DFT results

[r²SCAN] orthorhombic Ba1 Ge1 Na1 [Cmcm, no. 63]: enthalpy of formation = -0.45 eV per atom
[r²SCAN] tetragonal copper manganese arsenide: enthalpy of formation = -0.24 eV per atom